Computed values

| Crystal | Symmetry | Functional | Result |
|---|---|---|---|
| Mg₅In | R32, rhombohedral | PW91 | unit-cell volume (hexagonal axes) 414.8 Å³; number of formula units Z 3 |
| ordered Mg₀.₂₅Hg₀.₇₅Se₀.₂₅Te₀.₅S₀.₂₅ | Pm, monoclinic | WC | unit cell volume 231.6 Å³; number of atoms in the cell 8 |
| La₅Co₃NbO₁₃ | P2₁, monoclinic | r²SCAN+U | conventional cell volume (44 atoms) 586.5 Å³; volume per atom 13.33 Å³ |
| ZrAgIn | F4̄3m, cubic | HSE06 | unit cell volume (12 atoms) 270.5 Å³ |
| ZnSiN₂ | R3m, rhombohedral | PET-OMat-S (machine-learned potential) | unit cell volume (hexagonal axes, Z = 3) 129.1 Å³ |
| Cs₂(PF₆)F₂ | C2/m, monoclinic | r2SCAN | cell volume 468.4 Å³; number of atoms in the cell 22; volume per atom 21.29 Å³ |
| Mg₃Y₃CuSi₂ | P6̄2m, hexagonal | r2SCAN | unit cell volume (9 atoms) 190.6 Å³; volume per atom 21.18 Å³ |
| Zr₈Rh | I4/mmm, tetragonal | r²SCAN+SOC | conventional cell volume 388.8 Å³; number of formula units Z 2; volume per atom 21.60 Å³ |
| β-Si₃N₄ | P6₃/m, hexagonal | PET-OMat-S (machine-learned potential) | unit cell volume 148.6 Å³; number of formula units Z 2 |
| CrVO2 | R-3m | r2SCAN | unit cell volume (hexagonal axes, Z = 3) 137.4 Å³ |
| 1T-PtTe₂ | - | r²SCAN+SOC | conventional cell volume (3 atoms) 78.86 Å³; volume per atom 26.29 Å³ |
| Cs₃RbKNaAs₂ | P3m1, trigonal | PET-OMat-S (machine-learned potential) | volume of the conventional unit cell 347.8 Å³; number of formula units Z 1; volume per atom 43.47 Å³ |